{"formula": "CaZr2TeO8", "sg": "Cmmm", "case": "nickel incorporated on the zirconium sublattice", "xc": "HSE06", "(+1/+2) double donor level above the valence band [eV]": 0.07, "(+1/+2) double donor level below the conduction band [eV]": 3.87, "(-2/-1) double acceptor level above the valence band [eV]": 1.54, "(-2/-1) double acceptor level below the conduction band [eV]": 2.40}
{"formula": "RbReCl6", "sg": "C2/c", "xc": "HSE06", "theoretical minimum direct band gap [eV]": 0.99}
{"formula": "Na2Ge2S5", "sg": "Cmcm", "xc": "r²SCAN + spin-orbit coupling", "spin splitting of the valence band [meV]": 0.00, "valence-band spin-splitting strength αv [eV Å]": 0.00, "SOC-induced conduction-band spin splitting [meV]": 0.00, "CB spin-splitting coefficient α [eV Å]": 0.00}
{"formula": "NiRh4Al3", "sg": "P4/mmm", "case": "(001) facet, outermost layer 2 Rh, subsurface 2 Al", "xc": "r2SCAN", "work function [eV]": 4.2}
{"formula": "antiperovskite Sc3AlC", "sg": "Pm-3m", "xc": "HSE06 + spin-orbit coupling", "Seebeck coefficient S (undoped, DOS scattering, 300 K) [μV K⁻¹]": 13, "Seebeck coefficient S (undoped, DOS scattering, 600 K) [μV K⁻¹]": 13, "Seebeck coefficient S (undoped, DOS scattering, 900 K) [μV K⁻¹]": 8}
{"formula": "Na4LiI5", "sg": "Immm", "case": "(100) facet, 4.4 Å thick layer", "xc": "r²SCAN+D4", "surface electron affinity (EA) [eV]": 1.9}
{"formula": "Hf2Se3S3", "sg": "Pm", "case": "electrons", "xc": "HSE06 + spin-orbit coupling", "absolute Seebeck coefficient S(T = 300 K) at doping level N = 1e+18 cm⁻³ [μV K⁻¹]": -580, "absolute Seebeck coefficient S(T = 300 K) at doping level N = 1e+19 cm⁻³ [μV K⁻¹]": -384, "absolute Seebeck coefficient S(T = 300 K) at doping level N = 1e+20 cm⁻³ [μV K⁻¹]": -205, "absolute Seebeck coefficient S(T = 300 K) at doping level N = 1e+21 cm⁻³ [μV K⁻¹]": -56}
{"formula": "Ba7SiO4(BO3)3Br", "sg": "P63mc", "xc": "r²SCAN+rVV10", "density [g/cm^3]": 5.31, "energy above the convex hull of competing phases [meV/atom]": 46, "cohesion energy [eV atom⁻¹]": 6.20}
{"formula": "Sr2SmCu2TaO8", "sg": "P4/mmm", "xc": "r2SCAN", "remark": "4f levels left out", "theoretical energy gap [eV]": 0.6}
{"formula": "melt-quenched amorphous La0.57Ti0.43O1.715", "xc": "r²SCAN+rVV10", "remark": "a learned potential made the glass", "vibrational specific heat (harmonic, T = 500 K) [kJ/(kg K)]": 0.483, "vibrational specific heat (harmonic, T = 600 K) [kJ/(kg K)]": 0.497}
{"formula": "LaSnGe", "sg": "Cmcm", "xc": "r2SCAN", "B0 [GPa]": 57}
{"formula": "YScRhPt", "sg": "P4mm", "case": "(110) surface, 9.4 Å film", "xc": "LDA", "remark": "doubtful: it includes the strain energy of another functional's geometry", "specific surface energy [J m⁻²]": 1.4}
{"formula": "Sc5Rh", "sg": "C2/m", "case": "(100) facet", "xc": "PBEsol", "work function [eV]": 3.1}
{"formula": "InGa6Sb7", "sg": "R3m", "xc": "optPBE-vdW", "theoretical energy gap [eV]": 0.0}
{"formula": "NiCu3", "sg": "Pm-3m", "case": "dilute Sb solute", "xc": "r2SCAN", "remark": "it replaces Cu", "solution energy at the solubility limit [eV]": 0.22, "volume change of the host lattice [Å³ per solute atom]": 9.8}
{"formula": "BaH6F8", "sg": "P-62c", "xc": "HSE06", "theoretical energy gap [eV]": 10.1}
{"formula": "Pt3Pd5", "sg": "I-4m2", "xc": "r2SCAN", "density of states within about 0.2 eV of the Fermi energy [states/eV per atom]": 1.798}
{"formula": "RuPd2Al3", "sg": "P4/mmm", "xc": "r2SCAN", "imaginary dielectric function ε2 (interband only) at 0.5 eV": 41, "imaginary dielectric function ε2 (interband only) at 0.75 eV": 16, "imaginary dielectric function ε2 (interband only) at 1 eV": 14, "imaginary dielectric function ε2 (interband only) at 1.25 eV": 17, "imaginary dielectric function ε2 (interband only) at 1.5 eV": 15, "imaginary dielectric function ε2 (interband only) at 2 eV": 14}
{"formula": "Tl3PbCd2F9", "sg": "P-3m1", "xc": "r2SCAN", "n(Tl 6s) per atom summed over filled states": 1.9, "mean energy of the filled thallium 6s states measured from the valence band edge [eV]": -3.06, "n(Tl 6p) per atom summed over filled states": 0.4, "mean energy of the filled thallium 6p states measured from the valence band edge [eV]": -3.30, "n(Pb 6s) per atom summed over filled states": 1.9, "mean energy of the filled lead 6s states measured from the valence band edge [eV]": -4.48}
{"formula": "Ag2MgSiS4", "sg": "I-42m", "xc": "r2SCAN", "net magnetic moment μ [μ_B/atom]": 0.0}
{"formula": "SrLaCuSi3", "sg": "Fmmm", "xc": "r2SCAN", "L*": 72, "a*": -5, "b* coordinate in CIELAB colour space": 1, "CIE 1976 a,b chroma": 5}
{"formula": "melt-quenched amorphous Si0.84Al0.16OxNy (N/(N+O) = 0.62)", "xc": "r²SCAN with HSE06's shift", "remark": "a learned potential made the glass", "theoretical Tauc gap [eV]": 5.117, "n(633 nm)": 1.838}
{"formula": "Th4Ge3N2", "sg": "C2/m", "xc": "r2SCAN", "L*": 70, "a*": 5, "b* coordinate in CIELAB colour space": -2, "CIE 1976 a,b chroma": 6}
{"formula": "LiInTeSe", "sg": "I212121", "xc": "r²SCAN+rVV10", "average atomic basin volume of lithium from Bader analysis [Å3]": 3.9, "average atomic basin volume of indium from Bader analysis [Å3]": 22.7, "average atomic basin volume of tellurium from Bader analysis [Å3]": 48.5, "average atomic basin volume of selenium from Bader analysis [Å3]": 41.2}